{"compound": "PuInK2F8", "space_group": "I-4m2, No. 119", "method": "r²SCAN shifted to the HSE06 gap", "energy at which direct absorption first reaches 1 per micrometre [eV]": 2.95, "calculated optical absorption onset relative to E_g [eV]": 0.04, "energy at which direct absorption first reaches 10 per micrometre [eV]": 6.41, "α_direct at λ = 589 nm [per μm]": 0.00, "theoretical maximum power conversion efficiency of a 0.5 μm thick solar cell from direct absorption [%]": 2.0}
{"compound": "AlIn3ScN5", "space_group": "Imm2, No. 44", "system": "+1% biaxial strain in the (001) plane", "method": "MACE-MPA-0 (machine-learned potential)", "total energy per atom referenced to zero strain [meV/atom]": 1.113, "half-trace of the in-plane stress tensor (compression negative) [GPa]": 1.196}